Simulation summary

Formula & Symmetry & Case & Theory & Remark & Surface ionisation energy [eV] \\
\hline
S5 Y2 Zr1 (110) & Pnma & S termination above 2 S, from the bulk band edges & DFT-HSE06 & - & 6.16 \\
ordered Mg$_{0.2}$Cd$_{0.8}$Te (1110) & I$\bar{4}$m2 & MgCd$_4$Te$_5$ termination above MgCd$_4$Te$_5$, from the bulk band edges & DFT-HSE06 & - & 5.85 \\
ErAsTe & Pnma & (001) surface, ending in Er over Te, from the bulk band edges & DFT-r2SCAN & 4f levels left out & 4.53 \\
Bi1 H1 Sr1 Zn1 (11$\bar{2}$0) & P3m1 & 9.0 Å thick & DFT-HSE06 & - & 4.57 \\